First-principles data

HfTi4C2N3 [R3m, No. 160], Sn_Ti center (site 3 of 4), 1 in 16 by r2SCAN+SOC -> density of electronic states g(E) within roughly 0.4 eV on either side of the Fermi level 0.325 states/eV per atom
Ba4CuPdSi6 [Fmm2, No. 42] by AM05 -> density of electronic states g(E) within roughly 0.4 eV on either side of the Fermi level 0.469 states/eV per atom
Ag5Al [Cmmm, No. 65] by HSE06 -> density of electronic states g(E) within roughly 0.4 eV on either side of the Fermi level 0.259 states/eV per atom
Au7InSn2Sb2 [Fmmm, No. 69], Ga_Au center (6-fold site), 1 in 14 by rev-vdW-DF2 -> density of electronic states g(E) within roughly 0.4 eV on either side of the Fermi level 0.420 states/eV per atom
NiAl2 [I4/mmm, No. 139], Zn_Al center (10-fold site), 1 in 20 by r²SCAN -> density of electronic states g(E) within roughly 0.4 eV on either side of the Fermi level 0.380 states/eV per atom
Hf6CuAg5 [Cmm2] by PBEsol -> density of electronic states g(E) within roughly 0.4 eV on either side of the Fermi level 0.507 states/eV per atom
Ru3IrGa4 [Im-3m, No. 229] by HLE17 -> density of electronic states g(E) within roughly 0.4 eV on either side of the Fermi level 0.658 states/eV per atom
β′-TiCu4, Mo_Ti center, 1 in 6 by PBEsol (remark: doubtful: it relaxed to a cell whose proportions differ from the given one's by over 8%) -> density of electronic states g(E) within roughly 0.4 eV on either side of the Fermi level 0.602 states/eV per atom
BaGeP2Se8 [C2/m, No. 12] by vdW-DF-cx -> density of electronic states g(E) within roughly 0.4 eV on either side of the Fermi level 0.356 states/eV per atom
Sc4AsS3 [I4/mmm, No. 139] by r²SCAN -> density of electronic states g(E) within roughly 0.4 eV on either side of the Fermi level 0.470 states/eV per atom
Hf3ZrRh2 [P4mm, No. 99], Nb_Zr center, 1 in 4 by rMS-RPBEl -> density of electronic states g(E) within roughly 0.4 eV on either side of the Fermi level 0.723 states/eV per atom
Pt2Ga3 [C2/m] by HSE12s+SOC -> density of electronic states g(E) within roughly 0.4 eV on either side of the Fermi level 0.189 states/eV per atom
MgZnZr2Rh2 [Imma, No. 74] by HSEsol -> density of electronic states g(E) within roughly 0.4 eV on either side of the Fermi level 0.433 states/eV per atom, MgZrRh–ZnZrRh mixing energy (P4/nmm endmembers as reference) 3.695 meV/atom
LiSr3Ru2O9 [P-3, No. 147], Ba_Sr center (site 1 of 2), 1 in 9 by r²SCAN -> density of electronic states g(E) within roughly 0.4 eV on either side of the Fermi level 0.574 states/eV per atom
Cs2PdCuCl6 [I4/mmm] by PBEsol -> density of electronic states g(E) within roughly 0.4 eV on either side of the Fermi level 0.216 states/eV per atom
güggenite (MgCu2O3), F_O center (5-fold site), 16.7% F by TASK -> density of electronic states g(E) within roughly 0.4 eV on either side of the Fermi level 0.443 states/eV per atom
W3NbMo2Ru3Ni3 [P-1, No. 2] by r²SCAN (remark: doubtful: the average over energy may be far from the value at the Fermi level itself, and can even change the other way) -> density of electronic states g(E) within roughly 0.4 eV on either side of the Fermi level 0.611 states/eV per atom
Mg6In8Ga [R-3, No. 148] by r²SCAN -> density of electronic states g(E) within roughly 0.4 eV on either side of the Fermi level 0.383 states/eV per atom
EuSn2 [P-3m1, No. 164] by r²SCAN (remark: doubtful: it relaxed to a cell whose proportions differ from the given one's by over 8%) -> density of electronic states g(E) within roughly 0.4 eV on either side of the Fermi level 0.797 states/eV per atom, near-EF spin polarization 89.98 %, maximum phonon frequency at Γ (simulation cell) 157.5 cm⁻¹, maximum site-projected spin moment 6.962 μ_B